With PET-OMAD-S (machine-learned potential), we obtain for Mg₄CdSSe₄ (space group Imm2) a unit cell volume of 515.8 Å³ and a number of atoms in the cell of 20.

With HSEsol, we obtain for Cd₁₂Ge₁₇B₈O₅₈ (space group P4̄) a unit cell volume of 1030 Å³ and a number of atoms in the cell of 95.

With MS1, we obtain for FrInS₂ (space group C2/c) a unit cell volume of 605.6 Å³ and a number of atoms in the cell of 16.

Calculations on La₄ON₃ (space group Cmmm) with DFT (r2SCAN) yield a unit-cell volume (16 atoms) of 291.0 Å³.

Calculations on Sn₄S₇Se (space group P3m1) with PBE+D3(BJ) yield a cell volume V of 275.3 Å³, a number of formula units Z of 1 and a volume per atom of 22.94 Å³.

With DFT (r2SCAN), we obtain for LaErO₃ (space group Pnma) a conventional cell volume (Z = 4) of 298.2 Å³.

With BEEF-vdW, we obtain for Pb₂ZrSnO₆ (space group R3) a unit cell volume (hexagonal axes) of 435.9 Å³ and a number of formula units Z of 3.

With DFT (PBEsol), we obtain for InGa₃N₃As (space group Cm) a volume of the unit cell of 238.1 Å³, a number of formula units Z of 2 and a volume per atom of 14.88 Å³.

With r2SCAN+U, we obtain for Rb₂PuF₇ (space group C2/c) a unit cell volume of 648.4 Å³ and a number of atoms in the cell of 40.

With DFT (r2SCAN), we obtain for SrNiAuSn2 (space group P4/nmm) a volume of the unit cell (10 atoms) of 225.0 Å³.

Calculations on Pb₃GeS₂Se₂ (space group Cmmm) with PET-OMat-S (machine-learned potential) yield a conventional cell volume (16 atoms) of 428.2 Å³.

Calculations on TiPd2Sn (space group I4/mmm) with r2SCAN+D3(BJ)-ATM yield a cell volume of 130.6 Å³ and a number of atoms in the cell of 8.

Calculations on Li₁₀SrLa₄Al₄SiO₂₀ (space group Cm) with PBE0 yield a volume of the conventional unit cell (80 atoms) of 895.2 Å³.

Calculations on hafnium oxide (space group P4₂/nmc) with DFT (LDA) yield a cell volume (6 atoms) of 63.13 Å³ and a volume per atom of 10.52 Å³.

With DFT (PBE), we obtain for TiNbC₂ (space group R3̄m) a unit cell volume (hexagonal axes, 12 atoms) of 128.8 Å³.

Calculations on MoIn2SbO8 (space group Cmmm) with hybrid DFT (HSE06) (remark: not the ground state) yield a cell volume of 290.0 Å³, a number of atoms in the cell of 24 and a volume per atom of 12.08 Å³.

With r2SCAN+rVV10, we obtain for ZnAl2Se2S2 (space group C2) a unit cell volume (14 atoms) of 310.1 Å³.

With DFT (r2SCAN), we obtain for RbO₃Br (space group R3m) a volume of the conventional unit cell (hexagonal axes) of 268.2 Å³ and a number of atoms in the cell of 15.

Calculations on LaAu₂Si₂ (space group I4/mmm) with DFT (r2SCAN) yield a cell volume V of 195.9 Å³ and a number of formula units Z of 2.

With revPBE, we obtain for L12 AuTi₃ a unit cell volume (4 atoms) of 68.98 Å³.

With r2SCAN+rVV10, we obtain for WAs₂Te₂ (space group P3m1) a unit cell volume of 135.9 Å³, a number of formula units Z of 1 and a volume per atom of 27.18 Å³.

With r2SCAN+U, we obtain for manganese sulfite (space group R3̄) a volume of the unit cell (hexagonal axes, 90 atoms) of 1165 Å³.

With r2SCAN-L, we obtain for titanium monoboride (space group Pnma) a conventional cell volume (Z = 4) of 84.56 Å³.

With DFT (r2SCAN), we obtain for MgAl₆O₁₀ (space group Cm) a volume of the conventional unit cell (136 atoms) of 1266 Å³ and a volume per atom of 9.310 Å³.